I-42d ZnSnAs2(110)/F-43m CuI(110) heterostructure by DFT-HSE06 (remark: not checked against measurements) => band offset VBM(film) − VBM(substrate) 0.21 eV, band offset CBM(film) − CBM(substrate) -1.67 eV
Pm-3m Sr3BiN(110)/Pm-3m BaSnO3(110) heterostructure by r2SCAN+rVV10 with HSE06 band edges => band offset VBM(film) − VBM(substrate) 3.31 eV, band offset CBM(film) − CBM(substrate) 1.45 eV
Fm-3m CaO(100)/P63mc GaN(11-20) heterostructure by DFT-HSE06 (remark: this method missed its lab check) => band offset VBM(film) − VBM(substrate) -0.66 eV, band offset CBM(film) − CBM(substrate) 1.44 eV [observed: the interface of GaN with CaO: valence band offset = 1 eV (GaN's edge is the higher, film, XPS), conduction band offset = 2.5 eV (CaO's edge is the higher, film, XPS)]
Fddd Sc2S3(001) on Cmcm Ta3N5(001) by r2SCAN+rVV10 with HSE06 band edges => band offset VBM(film) − VBM(substrate) -0.181 eV, band offset CBM(film) − CBM(substrate) -0.484 eV
Fm-3m PbS(100)/P4/nmm NdSF(001) heterostructure by r2SCAN+rVV10 with HSE06 band edges (remark: 4f levels left out) => band offset VBM(film) − VBM(substrate) 2.13 eV, band offset CBM(film) − CBM(substrate) 0.523 eV
Fd-3m Ge(100)/I-42d ZnGeAs2(100) heterostructure, fit 2 by DFT-HSE06 (remark: this method missed its lab check) => band offset VBM(film) − VBM(substrate) 0.20 eV, band offset CBM(film) − CBM(substrate) -0.13 eV
Cmc21 BaMgF4(010)/I-42d CuInS2(101) heterostructure by r2SCAN+rVV10 with HSE06 band edges => band offset VBM(film) − VBM(substrate) -4.62 eV, band offset CBM(film) − CBM(substrate) 3.66 eV
Fm-3m ThO2(111)/I4/mmm Ba2ZnN2(101) heterostructure by r2SCAN+rVV10 with HSE06 band edges => band offset VBM(film) − VBM(substrate) -4.34 eV, band offset CBM(film) − CBM(substrate) 0.506 eV